First-principles data

- Hf-Nb-Co compound Hf5NbCo4 in P4/mmm, #123: GGA-PBEsol unit cell volume 159.3 Å³, number of atoms in the cell 10